Simulation summary

DFT-r2SCAN run on intermetallic Er3Rh3Ga8 [Immm] finished: interband ε2 averaged over 800–2500 nm = 35
DFT-r2SCAN run on intermetallic Ti5CoNi4 [P4/mmm] finished: interband ε2 averaged over 800–2500 nm = 32
DFT-r2SCAN run on hafnium nickel phosphide HfNi5P4 [Immm] finished: interband ε2 averaged over 800–2500 nm = 28
r2SCAN+U run on lanthanum nickel oxide LaNiO3 [I4/mcm] finished: interband ε2 averaged over 800–2500 nm = 6.1
DFT-r2SCAN run on intermetallic NbRuSn [P-62m] finished: interband ε2 averaged over 800–2500 nm = 24
DFT-r2SCAN run on intermetallic NbPt6Sn [P4/mmm] finished: interband ε2 averaged over 800–2500 nm = 34
DFT-r2SCAN run on intermetallic Cu4Au3 [I4/mmm] finished: interband ε2 averaged over 800–2500 nm = 18
DFT-r2SCAN run on calcium aluminum silicide Ca4AlSi3 [Pmm2] finished: interband ε2 averaged over 800–2500 nm = 8.6